{"compound": "Al1 Au4 La2 Zn3", "space_group": "P-4m2", "method": "r2SCAN", "E_hull [meV/atom]": 14, "crystal binding energy relative to isolated atoms [eV/atom]": 3.62, "total DOS at the Fermi energy [per eV per atom]": 0.65, "band-structure Sommerfeld coefficient γ_band [mJ/(mol K²)]": 15.2, "density [g/cm3]": 10.33, "E_form (SOC) [eV/atom]": -0.684}
{"compound": "ordered Mo0.25W0.75", "space_group": "P2/m", "system": "on the lattice of TiW3", "method": "PBEsol+DMFT", "coefficient of the T-linear term in the electronic heat capacity [mJ/(mol K²)]": 1.141}
{"compound": "Ba12 Pd5 Rh1", "space_group": "C2/m", "method": "r2SCAN+rVV10", "E_hull [meV/atom]": 6, "crystal binding energy relative to isolated atoms [eV/atom]": 3.42, "total DOS at the Fermi energy [per eV per atom]": 0.34, "band-structure Sommerfeld coefficient γ_band [mJ/(mol K²)]": 14.2, "density [g/cm3]": 4.75}
{"compound": "Ga9 Rh2 Sc3", "space_group": "Immm", "method": "r2SCAN", "E_hull [meV/atom]": 20, "crystal binding energy relative to isolated atoms [eV/atom]": 4.13, "total DOS at the Fermi energy [per eV per atom]": 0.31, "band-structure Sommerfeld coefficient γ_band [mJ/(mol K²)]": 10.4, "density [g/cm3]": 7.02}
{"compound": "ordered YGe0.5Si0.5", "space_group": "Amm2", "method": "r2SCAN", "E_hull [meV/atom]": 7, "crystal binding energy relative to isolated atoms [eV/atom]": 5.13, "total DOS at the Fermi energy [per eV per atom]": 0.45, "band-structure Sommerfeld coefficient γ_band [mJ/(mol K²)]": 2.10, "density [g/cm3]": 5.21}
{"compound": "C2 Nb2 V1", "space_group": "C2/m", "method": "r2SCAN", "E_hull [meV/atom]": 39, "crystal binding energy relative to isolated atoms [eV/atom]": 7.16, "total DOS at the Fermi energy [per eV per atom]": 0.41, "band-structure Sommerfeld coefficient γ_band [mJ/(mol K²)]": 4.85, "density [g/cm3]": 7.09}
{"compound": "Si21.2Zr7.9B5.1O65.8 glass", "method": "r2SCAN+rVV10", "remark": "a learned potential made the glass; the cells have voids", "vibrational entropy S_vib at 300 K [k_B per atom]": 1.84, "phonon zero-point energy [meV/atom]": 99.0}
{"compound": "Eu1 P1 Pd1", "space_group": "P6_3/mmc", "method": "r2SCAN", "heat capacity at constant volume (50 K) [J/(mol K)]": 29.4, "heat capacity at constant volume (100 K) [J/(mol K)]": 51.6, "heat capacity at constant volume (200 K) [J/(mol K)]": 66.3, "heat capacity at constant volume (298 K) [J/(mol K)]": 70.8, "heat capacity at constant volume (600 K) [J/(mol K)]": 73.8, "heat capacity at constant volume (1000 K) [J/(mol K)]": 74.4}
{"compound": "amorphous Si91B9 oxide", "method": "r2SCAN+rVV10", "remark": "a learned potential made the glass; the cells have voids", "vibrational entropy S_vib at 300 K [k_B per atom]": 1.66, "phonon zero-point energy [meV/atom]": 107}
{"compound": "LaRh2GaSi", "space_group": "P4/nmm", "method": "r2SCAN", "E_hull [meV/atom]": 13, "crystal binding energy relative to isolated atoms [eV/atom]": 5.49, "total DOS at the Fermi energy [per eV per atom]": 0.68, "band-structure Sommerfeld coefficient γ_band [mJ/(mol K²)]": 8.00, "density [g/cm3]": 8.14}
{"compound": "Sc2PSe", "space_group": "P4/mmm", "method": "r2SCAN", "softest optical mode frequency at q = 0 (negative if unstable) [cm-1]": 117.3, "mean coefficient of linear thermal expansion at T = 300 K [ppm/K]": 11.17, "CTE perpendicular to c at 300 K [ppm/K]": 11.15, "c-axis coefficient of thermal expansion (CTE) at 300 K [ppm/K]": 11.20, "mode-averaged Grüneisen parameter at T = 300 K": 1.664, "C_p(300 K) [J/(mol K)]": 93.92}
{"compound": "Ag2CdSnS4", "space_group": "Pm", "experiment": "Ag2CdSnS4 (orthorhombic): density 4.9521 g/cm³ (X-ray density); Ag2CdSnS4 (phase not stated): formation enthalpy -383.3 kJ/mol (298 K)", "method": "r2SCAN+rVV10", "E_hull [meV/atom]": 74, "crystal binding energy relative to isolated atoms [eV/atom]": 3.30, "total DOS at the Fermi energy [per eV per atom]": 0.014, "band-structure Sommerfeld coefficient γ_band [mJ/(mol K²)]": 0.24, "density [g/cm3]": 4.90, "E_form (SOC) [eV/atom]": -0.369}
{"compound": "Zr2Sn3", "space_group": "C2/m", "method": "r2SCAN", "E_hull [meV/atom]": 99, "crystal binding energy relative to isolated atoms [eV/atom]": 4.63, "total DOS at the Fermi energy [per eV per atom]": 0.38, "band-structure Sommerfeld coefficient γ_band [mJ/(mol K²)]": 4.45, "density [g/cm3]": 7.76, "E_form (SOC) [eV/atom]": -0.400}
{"compound": "Ge2 Ni1 Y1", "space_group": "Cmcm", "method": "PBEsol+DMFT", "coefficient of the T-linear term in the electronic heat capacity [mJ/(mol K²)]": 4.396}
{"compound": "Nb1 P2 Si2 Ti1", "space_group": "P4mm", "method": "r2SCAN", "E_hull [meV/atom]": 84, "crystal binding energy relative to isolated atoms [eV/atom]": 5.26, "total DOS at the Fermi energy [per eV per atom]": 0.27, "band-structure Sommerfeld coefficient γ_band [mJ/(mol K²)]": 3.84, "density [g/cm3]": 4.79}
{"compound": "Co1 Ge1 Mn1", "space_group": "P4/nmm", "method": "r2SCAN", "E_hull [meV/atom]": 45, "crystal binding energy relative to isolated atoms [eV/atom]": 4.14, "total DOS at the Fermi energy [per eV per atom]": 0.47, "band-structure Sommerfeld coefficient γ_band [mJ/(mol K²)]": 3.30, "density [g/cm3]": 7.53}
{"compound": "In1 Rh3", "space_group": "Pm-3m", "system": "on the lattice of Pt3In", "method": "PBEsol+DMFT", "coefficient of the T-linear term in the electronic heat capacity [mJ/(mol K²)]": 15.180}
{"compound": "Pt3 Rh1", "space_group": "P4/mmm", "method": "PET-OMAD-S (machine-learned potential)", "softest optical mode frequency at q = 0 (negative if unstable) [cm-1]": 86.32, "mean coefficient of linear thermal expansion at T = 300 K [ppm/K]": 8.135, "mode-averaged Grüneisen parameter at T = 300 K": 2.424, "C_p(300 K) [J/(mol K)]": 97.68, "entropy at 298.15 K [J/(mol K)]": 149.80}
{"compound": "Cu2 F4 Hg1", "space_group": "C2/c", "method": "r2SCAN", "E_hull [meV/atom]": 76, "crystal binding energy relative to isolated atoms [eV/atom]": 3.18, "total DOS at the Fermi energy [per eV per atom]": 0.27, "band-structure Sommerfeld coefficient γ_band [mJ/(mol K²)]": 4.48, "density [g/cm3]": 6.30, "E_form (SOC) [eV/atom]": -1.489}
{"compound": "Ge6 Ru7 Y4", "space_group": "Im-3m", "method": "r2SCAN", "E_hull [meV/atom]": 51, "crystal binding energy relative to isolated atoms [eV/atom]": 5.58, "total DOS at the Fermi energy [per eV per atom]": 0.60, "band-structure Sommerfeld coefficient γ_band [mJ/(mol K²)]": 24.1, "density [g/cm3]": 8.60}
{"compound": "Ag2 Cu1 F7 Fe1", "space_group": "C2/c", "method": "r2SCAN+U", "entropy of lattice vibrations at 50 K [J/(mol K)]": 50, "entropy of lattice vibrations at 100 K [J/(mol K)]": 123, "entropy of lattice vibrations at 200 K [J/(mol K)]": 248, "entropy of lattice vibrations at 298 K [J/(mol K)]": 339, "entropy of lattice vibrations at 600 K [J/(mol K)]": 517, "entropy of lattice vibrations at 1000 K [J/(mol K)]": 654}
{"compound": "Ag1 Co4 Ti5", "space_group": "P4/mmm", "method": "PBEsol+DMFT", "coefficient of the T-linear term in the electronic heat capacity [mJ/(mol K²)]": 48.65}
{"compound": "Ge1 Li1 Zn1", "space_group": "P-6m2", "method": "r2SCAN", "E_hull [meV/atom]": 0.0, "crystal binding energy relative to isolated atoms [eV/atom]": 2.58, "total DOS at the Fermi energy [per eV per atom]": 0.16, "band-structure Sommerfeld coefficient γ_band [mJ/(mol K²)]": 1.11, "density [g/cm3]": 4.99}
{"compound": "ordered Ta0.5Nb0.5Al3", "space_group": "P4/mmm", "method": "r2SCAN", "E_hull [meV/atom]": 0.0, "crystal binding energy relative to isolated atoms [eV/atom]": 4.92, "total DOS at the Fermi energy [per eV per atom]": 0.14, "band-structure Sommerfeld coefficient γ_band [mJ/(mol K²)]": 1.36, "density [g/cm3]": 5.76, "E_form (SOC) [eV/atom]": -0.423}
{"compound": "Cu1 Ga4", "space_group": "I4/mmm", "method": "a learned potential, harmonic, at constant volume, without any electrons' part, on a structure that the potential relaxed and DFT didn't", "lattice specific heat C_v at 298 K (harmonic phonons, ML potential) [J/(mol K)]": 120.0}
{"compound": "Ru1 Si2 Zr2", "space_group": "P4/mbm", "method": "r2SCAN", "E_hull [meV/atom]": 30, "crystal binding energy relative to isolated atoms [eV/atom]": 6.36, "total DOS at the Fermi energy [per eV per atom]": 0.32, "band-structure Sommerfeld coefficient γ_band [mJ/(mol K²)]": 3.80, "density [g/cm3]": 6.78}
{"compound": "ordered Sn0.125Si0.875", "space_group": "Cmm2", "method": "PET-OMAD-S (machine-learned potential)", "softest optical mode frequency at q = 0 (negative if unstable) [cm-1]": 74.30, "mean coefficient of linear thermal expansion at T = 300 K [ppm/K]": 2.574, "mode-averaged Grüneisen parameter at T = 300 K": 0.372, "C_p(300 K) [J/(mol K)]": 20.87, "entropy at 298.15 K [J/(mol K)]": 23.88}
{"compound": "O6 Ru2 Sr1", "space_group": "P6_3/mcm", "method": "r2SCAN", "heat capacity at constant volume (50 K) [J/(mol K)]": 28.8, "heat capacity at constant volume (100 K) [J/(mol K)]": 69.3, "heat capacity at constant volume (200 K) [J/(mol K)]": 133.2, "heat capacity at constant volume (298 K) [J/(mol K)]": 170.1, "heat capacity at constant volume (600 K) [J/(mol K)]": 207.9, "heat capacity at constant volume (1000 K) [J/(mol K)]": 217.8}
{"compound": "monoclinic Cr3Se4", "space_group": "C2/m", "method": "r2SCAN", "entropy of lattice vibrations at 50 K [J/(mol K)]": 18.9, "entropy of lattice vibrations at 100 K [J/(mol K)]": 72.1, "entropy of lattice vibrations at 200 K [J/(mol K)]": 165.2, "entropy of lattice vibrations at 298 K [J/(mol K)]": 228.2, "entropy of lattice vibrations at 600 K [J/(mol K)]": 346.5, "entropy of lattice vibrations at 1000 K [J/(mol K)]": 434.7}
{"compound": "Mo3 Ta2 V2", "space_group": "C2/m", "method": "r2SCAN", "E_hull [meV/atom]": 85, "crystal binding energy relative to isolated atoms [eV/atom]": 6.11, "total DOS at the Fermi energy [per eV per atom]": 0.82, "band-structure Sommerfeld coefficient γ_band [mJ/(mol K²)]": 13.58, "density [g/cm3]": 11.45, "E_form (SOC) [eV/atom]": -0.096}
{"compound": "Ir3 Ni1 Sc2 Si4", "space_group": "P-4m2", "method": "r2SCAN", "E_hull [meV/atom]": 46, "crystal binding energy relative to isolated atoms [eV/atom]": 6.23, "total DOS at the Fermi energy [per eV per atom]": 0.38, "band-structure Sommerfeld coefficient γ_band [mJ/(mol K²)]": 9.0, "density [g/cm3]": 9.09, "E_form (SOC) [eV/atom]": -0.948}
{"compound": "Ag1 Ga1 Te2", "space_group": "R3m", "experiment": "Ag1 Ga1 Te2 (I-42d): standard entropy 186.8 J/(mol K) (298 K, EMF)", "method": "r2SCAN+rVV10", "entropy of lattice vibrations at 50 K [J/(mol K)]": 42.8, "entropy of lattice vibrations at 100 K [J/(mol K)]": 88.4, "entropy of lattice vibrations at 200 K [J/(mol K)]": 148.8, "entropy of lattice vibrations at 298 K [J/(mol K)]": 186.8, "entropy of lattice vibrations at 600 K [J/(mol K)]": 255.6, "entropy of lattice vibrations at 1000 K [J/(mol K)]": 306.4}